DFT results

Sr8IrGa2 (space group #12) by DFT (r2SCAN) -> CIE 1976 lightness 77, a* -1, b* value 1, CIELAB chroma 2
Ba2SiS4 (space group #40) by r2SCAN+rVV10 shifted to the HSE06 gap -> photon energy at which the direct absorption coefficient reaches 1 μm⁻¹ 4.36 eV, theoretical absorption edge offset above Eg 0.27 eV, photon energy at which the direct absorption coefficient reaches 10 μm⁻¹ 4.71 eV, coefficient of direct absorption for 589 nm light 0.00 per μm, ideal PCE at 0.5 μm absorber thickness (direct transitions only) 0.0 %
LaBr3 (space group #63) by r2SCAN+rVV10 -> La 5d electron count per atom (filled states) 1.6, La 4f electron count per atom (filled states) 0.2, occupied La 4f band centre relative to the VBM -1.37 eV, Br 4p electron count per atom (filled states) 5.4, occupied Br 4p band centre relative to the VBM -1.75 eV
ordered Ba0.75Sr0.25O (space group #221), electrons by r2SCAN with spin–orbit coupling -> thermopower at room temperature for a doping level of 1e+18 cm⁻³ -519 μV K⁻¹, thermopower at room temperature for a doping level of 1e+19 cm⁻³ -322 μV K⁻¹, thermopower at room temperature for a doping level of 1e+20 cm⁻³ -142 μV K⁻¹, thermopower at room temperature for a doping level of 1e+21 cm⁻³ -36 μV K⁻¹
Re2GaC (space group #194) by hybrid DFT (HSE06) -> theoretical energy gap 0.00 eV
Li5AgCu4 (space group #65) by DFT-PBEsol -> lowest zone-center optical phonon frequency (negative if imaginary) 59.83 1/cm
K2LiInAs2 (space group #64), 300 K by r2SCAN+rVV10 -> median phonon MFP for thermal transport 26 nm, median group velocity of heat-carrying phonons 2.0 km s⁻¹, median phonon lifetime (heat-carrying modes) 11 ps
Cr2AlC(0001) [P6_3/mmc]/LuTaO4(010) [P2/c] interface by r2SCAN+rVV10 (remark: this method failed a lab check: work of separation) -> interfacial work of separation 1.71 J/m²